Calculated properties

Formula & Space group & Theory & Remark & Result \\
\hline
tetragonal BaWO$_4$ & - & r²SCAN & - & elastic constant (C16) -11.3 GPa \\
monoclinic Zn$_2$WO$_4$ & C2/c & r2SCAN+U & - & elastic constant (C46) -3.4 GPa \\
tetragonal Tl$_5$Te$_2$Cl & I4/mcm & r2SCAN+rVV10 & - & elastic constant (C11) 43.7 GPa; elastic constant (C12) 20.2 GPa; elastic constant (C13) 16.4 GPa; elastic constant (C33) 44.3 GPa; elastic constant (C44) 10.9 GPa; elastic constant (C66) 11.8 GPa \\
Zr4Nb2Ga3C3 & C2/c & r²SCAN & - & elastic constant (C11) 284 GPa; elastic constant (C12) 79.2 GPa; elastic constant (C13) 101 GPa; elastic constant (C22) 282 GPa; elastic constant (C23) 101 GPa; elastic constant (C33) 257 GPa \\
orthorhombic NiCuAu$_2$ & Cmmm & r²SCAN & - & elastic constant (C44) 88.5 GPa; elastic constant (C55) 60.8 GPa; elastic constant (C66) 91.9 GPa \\
monoclinic LaGaSe$_2$ & Pm & r2SCAN+rVV10 & - & elastic constant (C11) 102 GPa; elastic constant (C12) 47.4 GPa; elastic constant (C13) 38.6 GPa; elastic constant (C22) 103 GPa; elastic constant (C23) 38.9 GPa; elastic constant (C33) 138 GPa \\
monoclinic Pb$_4$Zr$_3$TiO$_{12}$ & Cm & r²SCAN & - & elastic constant (C11) 183 GPa; elastic constant (C12) 72.5 GPa; elastic constant (C13) 107 GPa; elastic constant (C22) 238 GPa; elastic constant (C23) 99.6 GPa; elastic constant (C33) 161 GPa \\
SrZn2F7 & Cmmm & r²SCAN & elastically unstable & elastic constant (C11) 116 GPa; elastic constant (C12) 60.5 GPa; elastic constant (C13) 45.2 GPa; elastic constant (C22) 143 GPa; elastic constant (C23) 60.3 GPa; elastic constant (C33) 189 GPa \\
triclinic Cr$_3$(P$_2$O$_7$)$_2$ & P$\bar{1}$ & r2SCAN+U & - & elastic constant (C24) -3.1 GPa; elastic constant (C25) 9.7 GPa; elastic constant (C26) -19.2 GPa; elastic constant (C34) -20.2 GPa; elastic constant (C35) -12.4 GPa; elastic constant (C36) -2.7 GPa \\
Ba2Cu(PO4)2 & C2/m & r²SCAN & - & elastic constant (C44) 14.0 GPa; elastic constant (C55) 27.2 GPa; elastic constant (C66) 20.7 GPa; elastic constant (C15) 1.3 GPa; elastic constant (C25) 5.4 GPa; elastic constant (C35) -4.6 GPa \\
monoclinic Sr$_2$DyMoO$_6$ & P2$_1$/c & r2SCAN+U & - & elastic constant (C44) 66.4 GPa; elastic constant (C55) 69.1 GPa; elastic constant (C66) 91.5 GPa; elastic constant (C15) -0.6 GPa; elastic constant (C25) 0.4 GPa; elastic constant (C35) 6.1 GPa \\
monoclinic RhV$_2$Se$_4$ & C2/m & r²SCAN & - & elastic constant (C46) 4.9 GPa \\